Simulation summary

| Crystal | Space group | experimental value | Functional | ΔH_f [eV/atom] |
|---|---|---|---|---|
| tetragonal NiBiSe2 | P4/nmm | - | r²SCAN | -0.21 |
| Heusler SnFeRu2 | - | - | r²SCAN | -0.10 |
| Cs2CuBi | Cmcm | - | HSEsol | -0.31 |
| NaSiH3 | Pnma | - | PBE | -0.05 |
| cubic BeO (beryllium oxide) | Fm-3m | BeO (bromellite, P63mc): formation enthalpy -608.35 kJ/mol (298.15 K) | PBEsol | -2.42 |
| trigonal TiLi2Br6 | P-31m | - | r2SCAN+rVV10 | -1.51 |
| tetragonal InCuBr4 | I-4 | - | PBE | -0.65 |
| trigonal magnesium bismuthide | - | formation enthalpy -126.8 kJ/mol | PBE | -0.22 |